DFT results

Se (space group C2/m) by rVV10 => cell volume (4 atoms) 115.3 Å³
NaSnFe₂F₉ (space group C2/c, monoclinic) by PBE+U => volume of the unit cell (52 atoms) 722.8 Å³
Ca₂PdZn₃ (space group R3̄m, rhombohedral) by HSE06 => unit-cell volume (hexagonal axes) 359.7 Å³, number of formula units Z 3
spinel CoFe2O4 (space group Fd-3m) by r2SCAN => volume of the unit cell (56 atoms) 589.7 Å³, volume per atom 10.53 Å³
SrNbS₃ (space group Pm3̄m, cubic) by PET-MAD-S 1.6 (machine-learned potential) => unit-cell volume (5 atoms) 114.2 Å³
Ge5C3 (space group P-43m) by vdW-DF-C09 => unit-cell volume 117.9 Å³, number of atoms in the cell 8
Tl₂Te₅ (space group C2/m, monoclinic) by r²SCAN+rVV10 => unit cell volume 489.4 Å³, number of formula units Z 2, volume per atom 34.96 Å³
CaCr2Al20 (space group Fd-3m) by r2SCAN => unit cell volume (Z = 8) 2975 Å³
CoBeB (space group Cmcm, orthorhombic) by PBE => unit-cell volume 94.20 Å³, number of atoms in the cell 12
Hf₃W₃Si₂C₄ (space group P3m1, trigonal) by PBEsol => volume of the conventional unit cell (Z = 1) 154.9 Å³
MnFe2Pt2Co7 (space group Pmm2) by MACE-MPA-0 (machine-learned potential) => volume of the conventional unit cell (12 atoms) 146.8 Å³
Sc₅AsSe₅ (space group C2/m, monoclinic) by MACE-MPA-0 (machine-learned potential) => unit-cell volume (Z = 2) 485.2 Å³, volume per atom 22.06 Å³